Calculations on the (10-1) surface of Sn2TeSe6 (C2/m) (ending in half a plane of Se over half a plane of Se, Sn, Se and Sn, from the bulk band edges) with r2SCAN+rVV10 yield a conduction band minimum below the vacuum level of 5.53 eV. Calculations on SnPb6GeSe8 (Cm) with rVV10 yield a formation energy of -0.34 eV per atom. With DFT-PBEsol, we obtain for InCd2AuS4 (I-42m) a formation energy of -0.47 eV per atom. With r2SCAN+rVV10, we obtain for In2Rb4S5 (P-1) an In–S nearest-neighbor distance of 2.39 Å and a Rb–S nearest-neighbor distance of 3.14 Å. Calculations on C10H8N4O2 (P2_1/c) with r2SCAN+rVV10 yield an effective mass of electrons at an angle of 4° to the crystallographic c axis of 17 mₑ and an electron effective mass at 4° from the normal to the bc plane of 45 mₑ. With DFT-r2SCAN, we obtain for ZrTi3Ru2 (P4/mmm) (remark: metallic, and in good metals electrons carry most of the heat) a K/μ of 1.91, a longitudinal sound velocity of 6.02 km s⁻¹, a transverse acoustic velocity of 3.34 km s⁻¹, a Debye-averaged speed of sound of 3.72 km s⁻¹, a Debye temperature of 438 K and a minimum phonon thermal conductivity of 1.1 W/(m K). With DFT-r2SCAN, we obtain for CuCaSF (P4/nmm) a Fröhlich α (electrons) of 1.43, an E_b (electron polaron) of 60 meV, an e⁻ polaron eff. mass of 0.50 mₑ, a Fröhlich electron-phonon coupling parameter for holes of 3.49, an E_b (hole polaron) of 156 meV and a mean polar LO phonon energy of 41 meV. Calculations on GaZnRh (Pmmm) with DFT-r2SCAN yield a calculated band gap of 0.00 eV. Calculations on the Ni3Ge(100)/GaP(100) interface with r2SCAN+rVV10 (remark: this method failed a lab check: work of separation) yield a W_sep of 4.13 J/m2. With r2SCAN with HSE06 band edges, we obtain for the point defect W_{i} in WYN3 (C2/c) (growth conditions most conducive to defect formation) (remark: further charges may be stable) an E_f(q = 0, E_F = E_VBM) of 3.33 eV. With r2SCAN with hybrid band edges, we obtain for an amorphous Al0.8P0.2O1.7 gate dielectric on GaN (remark: a learned potential made the glass; this method failed a lab check: barrier for electrons) an electron barrier height of 3.416 eV. With DFT-r2SCAN, we obtain for Ru4MgSr10O20 (I4/m) a mean Bader basin volume V_Bader of Sr of 16.4 Å^3, a mean Bader basin volume V_Bader of Mg of 4.3 Å^3, a mean Bader basin volume V_Bader of Ru of 9.8 Å^3 and a mean Bader basin volume V_Bader of O of 13.6 Å^3.